Simulation summary

| crystal | space group | case | theory | remark | result | experiment |
|---|---|---|---|---|---|---|
| GaN | - | N-site C next to Ga-site Zn | HSE06 hybrid DFT | the host may rearrange around C_N(+3) | binding energy for p-type limit, EF = Ev (isolated defects minus complex) 3.77 eV | - |
| rhombohedral Y3InO6 | #148 | Y vacancy, defect formation energy minimized over growth conditions | r2SCAN with HSE06 band edges | - | ΔEf(q = +2) with the Fermi energy at the VBM 3.95 eV; ΔEf(q = +1) with the Fermi energy at the VBM 4.85 eV; ΔEf(q = 0) with the Fermi energy at the VBM 5.98 eV; ΔEf(q = -2) with the Fermi energy at the VBM 8.69 eV; ΔEf(q = -3) with the Fermi energy at the VBM 10.98 eV | - |
| monoclinic RbV2IO8 | #12 | - | r2SCAN + spin-orbit coupling | - | SOC-induced valence-band spin splitting 0.00 meV; valence-band spin-splitting coefficient α 0.00 eV Å; conduction-band spin splitting Δc 0.00 meV; spin-splitting strength α in the conduction band 0.00 eV Å | - |
| monoclinic Hg3Se2Br2 | #12 | - | r2SCANh | - | calculated minimum direct band gap 2.56 eV | band gap 2.22 eV (direct) |